Computed values

1. amorphous (TiO₂)₀.₅₈₃(ZrO₂)₀.₂₇₄(Nb₂O₅)₀.₁₁₄(La₂O₃)₀.₀₂₉: r2SCAN with HSE06's shift (remark: a learned potential made the glass) theoretical Tauc gap 4.138 eV, index of refraction (n) for 633 nm light 2.310
2. amorphous Al₀.₅₂Hf₀.₃₂Si₀.₁₆O₁.₄₉₁N₀.₁₆₆: r2SCAN with HSE06's shift (remark: a learned potential made the glass) theoretical Tauc gap 5.018 eV, index of refraction (n) for 633 nm light 1.859